| compound | space group | functional | result |
|---|---|---|---|
| tetragonal CoPt | No. 129 | r²SCAN | cell volume V (Z = 2) 52.81 Å³ |
| tetragonal Fe(OH)F2 | No. 141 | r2SCAN+U | volume of the conventional unit cell 575.6 Å³; number of formula units Z 8; volume per atom 14.39 Å³ |
| trigonal ZrNb2CN2 | No. 156 | PET-OMAD-S (machine-learned potential) | unit cell volume 66.85 Å³; number of formula units Z 1 |
| ScBi3Fe2O9 | C2/m | PBEsol | cell volume V (30 atoms) 358.6 Å³ |
| B2 MgRh | - | PBEsol | unit-cell volume (2 atoms) 29.29 Å³; volume per atom 14.64 Å³ |
| triclinic C6H4F4Br2P2 | No. 2 | r2SCAN+D3(BJ) | unit cell volume 279.9 Å³; number of formula units Z 1; volume per atom 15.55 Å³ |
| cubic NaMgRhH6 | No. 216 | LDA | cell volume 298.4 Å³; number of formula units Z 4 |
| KSc3O4 | R-3m | r²SCAN | unit cell volume (hexagonal axes, Z = 3) 295.0 Å³; volume per atom 12.29 Å³ |